Simulation summary

| compound | symmetry | case | method | remark | result |
|---|---|---|---|---|---|
| Ba₂YCr₃O₈ | P4/mmm, no. 123 | - | HSE06 | - | sizes of the largest moments within atomic spheres (Cr) 2.35 μB |
| Hf₉Zr₁₂N₂₂ | P3m1, no. 156 | - | r²SCAN | - | computed band gap 0.00 eV |
| CsCuHfS₃ | Cmcm, no. 63 | - | r²SCAN shifted to the HSE06 gap | - | computed onset above band gap 0.04 eV; onset of direct absorption at 10 per μm 3.04 eV; direct absorption at 589 nm 1.6 per μm; efficiency of an ideal solar cell 0.5 μm thick by direct absorption 24.2 % |
| Mg₃ZnO₄ | P4̄3m, no. 215 | magnesium-on-zinc antisite, in the growth that favours it most | r²SCAN with HSE06 band edges | - | formation energy with Fermi level in mid gap 0.26 eV |
| Sc₃As₂ | R3̄m, no. 166 | - | SCAN | doubtful: it includes the strain energy of another functional's geometry | formation energy -1.12 eV per atom |
| Nb15Ru | Pm-3m | - | r²SCAN | - | elastic constant (C11) 274 GPa; elastic constant (C12) 138 GPa; elastic constant (C44) 20.4 GPa |
| stannite Ag₂CdSnSe₄ | - | - | HISS | - | volume 27.9 Å³ per atom |
| W₃CP | Cmcm, no. 63 | - | SevenNet-l3i5 (machine-learned potential) | doubtful: it relaxed to a cell whose proportions differ from the given one's by over 8% | volume 13.0 Å³ per atom |
| FeCo₃Ni₄ | P4/mmm, no. 123 | - | phonons alone in PBEsol, with the spins held in order, at 300 K | - | phonon-limited mean free path of electrons at 300 K 66.9 nm; phonon-limited resistivity at 300 K 2.02 μΩ cm |
| Zn₄Sb₂IBr | I4̄, no. 82 | - | PBEsol | doubtful | mean electronic relative permittivity 8.992; long-wavelength refractive index (mean over directions) 2.999 |
| Ti₂MoAl | P4/mmm, no. 123 | - | r²SCAN | - | resistivity times mean free path, ρλ (in the basal plane) 11.03 10⁻¹⁶ Ω m²; resistivity times mean free path, ρλ (along c) 17.04 10⁻¹⁶ Ω m² |
| TlCu₂Te₂(0001) surface | P3̄m1, no. 164 | slab: large | r²SCAN | - | adsorption energy of H by r2SCAN 0.34 eV |